{"compound": "tetragonal Cs2MgI4", "space_group": "I4/mmm, #139", "method": "HSEsol", "volume of the unit cell [Å³]": 626.4, "number of formula units Z": 2}
{"compound": "monoclinic Zn(OH)2·2H2O", "space_group": "C2, #5", "method": "r2SCAN+rVV10", "cell volume (22 atoms) [Å³]": 176.4, "volume per atom [Å³]": 8.020}
{"compound": "orthorhombic Ti7Sn3O20", "space_group": "Cmmm, #65", "method": "r²SCAN", "unit cell volume [Å³]": 654.6, "number of formula units Z": 2, "volume per atom [Å³]": 10.91}
{"compound": "tetragonal DyTl2In", "space_group": "P4/mmm, #123", "method": "r²SCAN", "volume of the conventional unit cell (4 atoms) [Å³]": 102.6}
{"compound": "orthorhombic Mg2SnO4", "space_group": "Pbam, #55", "method": "PET-OMat-S (machine-learned potential)", "volume of the unit cell (Z = 2) [Å³]": 161.5}
{"compound": "LiSr6Lu17O32", "space_group": "Pm", "method": "HSE", "cell volume V [Å³]": 768.3, "number of atoms in the cell": 56}
{"compound": "orthorhombic KSrP", "space_group": "Pnma, #62", "method": "r²SCAN", "conventional cell volume [Å³]": 383.0, "number of atoms in the cell": 12}
{"compound": "Sr2FeO3Br", "space_group": "P4/nmm", "method": "r2SCAN+rVV10", "unit cell volume [Å³]": 233.1, "number of atoms in the cell": 14}
{"compound": "monoclinic CdGaBiTe", "space_group": "Cm, #8", "method": "GGA-PBEsol", "unit-cell volume (8 atoms) [Å³]": 263.2}
{"compound": "PdAuF5", "space_group": "P-1", "method": "r²SCAN", "cell volume [Å³]": 105.6, "number of atoms in the cell": 7}
{"compound": "MgPbSe2", "space_group": "R-3m", "method": "GGA-PBEsol", "cell volume V (hexagonal axes, Z = 3) [Å³]": 292.1, "volume per atom [Å³]": 24.34}
{"compound": "monoclinic PtSnCO6", "space_group": "P21, #4", "method": "r2SCAN+rVV10", "unit cell volume (72 atoms) [Å³]": 859.7}
{"compound": "orthorhombic GaAlB2Sb4", "space_group": "Pmm2, #25", "method": "SevenNet-l3i5 (machine-learned potential)", "cell volume V (8 atoms) [Å³]": 190.0}
{"compound": "PbHfS3", "space_group": "R3c", "method": "HSE", "volume of the unit cell (hexagonal axes, Z = 6) [Å³]": 713.1}
{"compound": "tetragonal YVAs2", "space_group": "P4/mmm, #123", "method": "MACE-MPA-0 (machine-learned potential)", "cell volume (Z = 1) [Å³]": 84.18}
{"compound": "tetragonal WGeV", "space_group": "I4mm, #107", "method": "r²SCAN", "unit cell volume (6 atoms) [Å³]": 86.64, "volume per atom [Å³]": 14.44}
{"compound": "monoclinic Sr2ZrGeO6", "space_group": "C2/m, #12", "method": "rigid-ion Morse (force field)", "remark": "doubtful", "cell volume V (20 atoms) [Å³]": 253.1}
{"compound": "rhombohedral ReC4N3", "space_group": "R-3c, #167", "method": "r²SCAN", "conventional cell volume (hexagonal axes) [Å³]": 478.6, "number of formula units Z": 6}
{"compound": "rhombohedral Co2NiCu2", "space_group": "R-3m, #166", "method": "r²SCAN", "conventional cell volume (hexagonal axes, Z = 3) [Å³]": 165.2}
{"compound": "trigonal CsAu3O2", "space_group": "P-3m1, #164", "method": "GGA-PBE", "unit-cell volume (Z = 1) [Å³]": 173.6}
{"compound": "orthorhombic V2Tc2O9", "space_group": "Immm, #71", "method": "r2SCAN+U", "cell volume V (26 atoms) [Å³]": 361.7, "volume per atom [Å³]": 13.91}
{"compound": "B2 NiAl", "space_group": "Pm-3m", "method": "EAM (force field)", "volume of the conventional unit cell (Z = 1) [Å³]": 26.68, "volume per atom [Å³]": 13.34}
{"compound": "trigonal LiMnIrO6", "space_group": "P-31c, #163", "method": "r²SCAN", "remark": "doubtful", "unit cell volume (18 atoms) [Å³]": 190.3, "volume per atom [Å³]": 10.57}
{"compound": "chalcopyrite CuInTe2", "method": "vdW-DF3-opt2", "cell volume V [Å³]": 487.7, "number of formula units Z": 4, "volume per atom [Å³]": 30.48}